Calculated properties

* TaMo₅ (P2/m): DFT (PBEsol) (remark: doubtful: it relaxed to a cell whose proportions differ from the given one's by over 8%) conventional cell volume 93.94 Å³, number of atoms in the cell 6
* V₈Si₈As₇Te (P4mm): revTPSS conventional cell volume 343.7 Å³, number of formula units Z 1
* TiGe (P6₃/mmc): MACE-MPA-0 (machine-learned potential) conventional cell volume (4 atoms) 86.71 Å³
* In6Se7 (P21/m): r2SCAN+rVV10 conventional cell volume 670.5 Å³, number of atoms in the cell 26
* gallium(II) sulfide (R3̄m): vdW-DF-cx conventional cell volume (hexagonal axes, Z = 6) 263.6 Å³
* PbCdSnTe3 (Imm2): r2SCAN meta-GGA conventional cell volume 381.7 Å³, number of atoms in the cell 12, volume per atom 31.81 Å³
* LiCaAg2SnBi (P-4m2): r2SCAN meta-GGA conventional cell volume 151.2 Å³, number of atoms in the cell 6
* TiAgCuSn (F-43m): vdW-DF2 conventional cell volume 304.5 Å³, number of atoms in the cell 16
* Ge4SSe2Te (P4/mmm): DFT (PBEsol) conventional cell volume 176.6 Å³, number of formula units Z 1
* TlO (I4/mmm): MACE-MPA-0+D3(BJ) (machine-learned potential) conventional cell volume (Z = 4) 165.5 Å³, volume per atom 20.68 Å³
* MgYZn2 (Fm-3m): DFT-LDA conventional cell volume 293.3 Å³, number of atoms in the cell 16
* AgScS₂ (R3m): r2SCAN meta-GGA conventional cell volume (hexagonal axes) 250.3 Å³, number of formula units Z 3
* NbMo₂Si₆ (C222): MS-B86bl conventional cell volume (18 atoms) 247.1 Å³, volume per atom 13.73 Å³
* Cs2HgPbS4 (C2): DFT (PBEsol) conventional cell volume (16 atoms) 515.3 Å³
* Ta2WCN2 (Amm2): PET-MAD-S 1.6 (machine-learned potential) conventional cell volume (12 atoms) 137.2 Å³
* Pd₄Au₃Bi (I4/mmm): r2SCAN meta-GGA conventional cell volume (Z = 2) 274.6 Å³
* AgCu₂Sn (P4mm): HSE06 hybrid DFT conventional cell volume 66.20 Å³, number of formula units Z 1, volume per atom 16.55 Å³
* ordered Sn₀.₇₅Si₀.₂₅ (P3m1): RPBE conventional cell volume (4 atoms) 132.1 Å³, volume per atom 33.03 Å³
* Pb₉TiO₁₁ (P4): r2SCAN+rVV10 conventional cell volume 380.5 Å³, number of atoms in the cell 21
* (NO₂)BF₄ (R3m): optB86b-vdW conventional cell volume (hexagonal axes) 305.8 Å³, number of formula units Z 3, volume per atom 12.74 Å³
* Mo5WSi2 (P-4m2): HSE06 hybrid DFT conventional cell volume 115.3 Å³, number of atoms in the cell 8, volume per atom 14.41 Å³
* GeSiC2 (P-6m2): GFN1-xTB (tight binding) (remark: doubtful: it relaxed to a cell whose proportions differ from the given one's by over 8%) conventional cell volume 72.99 Å³, number of atoms in the cell 4, volume per atom 18.25 Å³
* copper zinc silicon sulfide (Pc): PET-OMat-S (machine-learned potential) conventional cell volume 293.8 Å³, number of atoms in the cell 16
* Ca₄Cu₃NiV₄O₁₆(OH)₄ (P1̄): r2SCAN meta-GGA conventional cell volume (36 atoms) 398.9 Å³
* Cs₂Zr₉Ru₁₂Al₅Sb₂ (P4̄m2): r2SCAN meta-GGA conventional cell volume (30 atoms) 655.8 Å³
* NbSn₃S₈ (C2/m): r2SCAN+D3(BJ) conventional cell volume (24 atoms) 539.2 Å³
* Hf₂ZrTiSe₈ (P2): r2SCAN+D3(BJ) conventional cell volume 292.8 Å³, number of formula units Z 1
* Rb₂AgAu₃I₈ (C2/c): r2SCAN+rVV10 conventional cell volume (Z = 4) 2025 Å³
* HfPtSi (Pnma): PET-OMat-S (machine-learned potential) conventional cell volume 194.4 Å³, number of atoms in the cell 12
* Ba₂GaTaO₆ (P4/mmm): TPSS conventional cell volume 134.1 Å³, number of formula units Z 1, volume per atom 13.41 Å³
* VCo₄Si₅ (P3m1): HSE06 hybrid DFT conventional cell volume (10 atoms) 125.3 Å³
* ScAu₂Ga (Amm2): r2SCAN meta-GGA conventional cell volume (8 atoms) 149.7 Å³